First-principles data

GdGaWO6 [P21] by PET-OMat, harmonic (on a structure that the potential relaxed and DFT didn't) → first phononic band gap edge ratio from a machine-learned interatomic potential (upper/lower, 1 when there is no gap) 1.03, zero-point energy from a machine-learned potential 64.8 meV per atom, vibrational entropy at 298 K from a machine-learning potential 185.4 J/(mol K), MLIP harmonic CV(298 K) 173.7 J/(mol K)
MnCrIr2O5F3 [Pmn21] by a learned potential, harmonic, on a structure that the potential relaxed and DFT didn't → first phononic band gap edge ratio from a machine-learned interatomic potential (upper/lower, 1 when there is no gap) 1.02, zero-point energy from a machine-learned potential 70.3 meV per atom, vibrational entropy at 298 K from a machine-learning potential 216 J/(mol K)
LiH3SO5 [Cc] by a learned potential, harmonic, on a structure that the potential relaxed and DFT didn't → first phononic band gap edge ratio from a machine-learned interatomic potential (upper/lower, 1 when there is no gap) 1.18, zero-point energy from a machine-learned potential 161.1 meV per atom, vibrational entropy at 298 K from a machine-learning potential 137 J/(mol K)
WCo5P3 [Amm2] by a learned potential, harmonic, on a structure that the potential relaxed and DFT didn't → first phononic band gap edge ratio from a machine-learned interatomic potential (upper/lower, 1 when there is no gap) 1.07, zero-point energy from a machine-learned potential 45.7 meV per atom, vibrational entropy at 298 K from a machine-learning potential 229.5 J/(mol K)
Pd2AuH2 [I4/mmm], element: H by PET-OMAD, harmonic (on a structure that the potential relaxed and DFT didn't) → first phononic band gap edge ratio from a machine-learned interatomic potential (upper/lower, 1 when there is no gap) 1.14, zero-point energy from a machine-learned potential 44.9 meV per atom, vibrational entropy at 298 K from a machine-learning potential 151.5 J/(mol K), MLIP harmonic CV(298 K) 107.5 J/(mol K), H phonon band center (MLIP) 422 1/cm
GdMgOsH6 [F-43m], element: H by a learned potential, harmonic, on a structure that the potential relaxed and DFT didn't → first phononic band gap edge ratio from a machine-learned interatomic potential (upper/lower, 1 when there is no gap) 1.07, zero-point energy from a machine-learned potential 138.5 meV per atom, vibrational entropy at 298 K from a machine-learning potential 137.7 J/(mol K), H phonon band center (MLIP) 1050 1/cm, MLIP-predicted per-axis RMS thermal displacement of H atoms at 298 K 0.166 Å
vacancy-ordered double perovskite Cs2PdBr6 by PET-MAD, harmonic (on a structure that the potential relaxed and DFT didn't) → first phononic band gap edge ratio from a machine-learned interatomic potential (upper/lower, 1 when there is no gap) 1.41, zero-point energy from a machine-learned potential 18.5 meV per atom, vibrational entropy at 298 K from a machine-learning potential 442.8 J/(mol K), MLIP harmonic CV(298 K) 218.7 J/(mol K)
ZrTi3Ni12 [P-3m1] by a learned potential, harmonic, on a structure that the potential relaxed and DFT didn't → first phononic band gap edge ratio from a machine-learned interatomic potential (upper/lower, 1 when there is no gap) 1, zero-point energy from a machine-learned potential 38.3 meV per atom, vibrational entropy at 298 K from a machine-learning potential 435 J/(mol K)
Mg5CdS6 [P31m] by a learned potential, harmonic, on a structure that the potential relaxed and DFT didn't → first phononic band gap edge ratio from a machine-learned interatomic potential (upper/lower, 1 when there is no gap) 1.07, zero-point energy from a machine-learned potential 44.8 meV per atom, vibrational entropy at 298 K from a machine-learning potential 319 J/(mol K)
Hf2MoGe2 [P4/mbm], element: Ge by a learned potential, harmonic, on a structure that the potential relaxed and DFT didn't → first phononic band gap edge ratio from a machine-learned interatomic potential (upper/lower, 1 when there is no gap) 1, zero-point energy from a machine-learned potential 32.0 meV per atom, vibrational entropy at 298 K from a machine-learning potential 163.0 J/(mol K), Ge phonon band center (MLIP) 217 1/cm, MLIP-predicted per-axis RMS thermal displacement of Ge atoms at 298 K 0.061 Å
Li7Ir2Pb [Cmmm], element: Li by PET-MAD, harmonic (on a structure that the potential relaxed and DFT didn't) → first phononic band gap edge ratio from a machine-learned interatomic potential (upper/lower, 1 when there is no gap) 1, zero-point energy from a machine-learned potential 45.8 meV per atom, vibrational entropy at 298 K from a machine-learning potential 278 J/(mol K), MLIP harmonic CV(298 K) 217 J/(mol K), Li phonon band center (MLIP) 309 1/cm, MLIP-predicted per-axis RMS thermal displacement of Li atoms at 298 K 0.155 Å
Sr8NiN [P-3m1] by PET-OMat, harmonic (on a structure that the potential relaxed and DFT didn't) → first phononic band gap edge ratio from a machine-learned interatomic potential (upper/lower, 1 when there is no gap) 1, zero-point energy from a machine-learned potential 19.6 meV per atom, vibrational entropy at 298 K from a machine-learning potential 457 J/(mol K), MLIP harmonic CV(298 K) 243 J/(mol K)
ScRu2Si2 [I4/mmm], element: Sc by a learned potential, harmonic, on a structure that the potential relaxed and DFT didn't → first phononic band gap edge ratio from a machine-learned interatomic potential (upper/lower, 1 when there is no gap) 1.33, zero-point energy from a machine-learned potential 46.9 meV per atom, vibrational entropy at 298 K from a machine-learning potential 127.0 J/(mol K), Sc phonon band center (MLIP) 141 1/cm, MLIP-predicted per-axis RMS thermal displacement of Sc atoms at 298 K 0.097 Å
ZrTa4H5 [P2/m], element: H by a learned potential, harmonic, on a structure that the potential relaxed and DFT didn't → first phononic band gap edge ratio from a machine-learned interatomic potential (upper/lower, 1 when there is no gap) 1.06, zero-point energy from a machine-learned potential 139.8 meV per atom, vibrational entropy at 298 K from a machine-learning potential 181 J/(mol K), H phonon band center (MLIP) 1354 1/cm, MLIP-predicted per-axis RMS thermal displacement of H atoms at 298 K 0.124 Å
Sc6Rh30Ge19 [P-6], element: Sc by a learned potential, harmonic, on a structure that the potential relaxed and DFT didn't → first phononic band gap edge ratio from a machine-learned interatomic potential (upper/lower, 1 when there is no gap) 1, zero-point energy from a machine-learned potential 33.4 meV per atom, vibrational entropy at 298 K from a machine-learning potential 1738 J/(mol K), Sc phonon band center (MLIP) 132 1/cm, MLIP-predicted per-axis RMS thermal displacement of Sc atoms at 298 K 0.110 Å
potarite (PdHg) [P4/mmm] by a learned potential, harmonic, on a structure that the potential relaxed and DFT didn't → first phononic band gap edge ratio from a machine-learned interatomic potential (upper/lower, 1 when there is no gap) 1, zero-point energy from a machine-learned potential 20.4 meV per atom, vibrational entropy at 298 K from a machine-learning potential 86.0 J/(mol K)